{"compound": "ZrFe2Si2", "space_group": "I4/mmm", "method": "r2SCAN", "G-modulus [GPa]": 82.2, "Young's modulus E [GPa]": 211, "Poisson's ratio ν": 0.28, "crystal density [g/cc]": 6.03, "modulus of hydrostatic compression [GPa]": 161, "universal anisotropy index A^U": 1.2}
{"compound": "Mn3Pd7 intermetallic", "space_group": "C2/m", "method": "r2SCAN", "G-modulus [GPa]": 58, "Young's modulus E [GPa]": 156}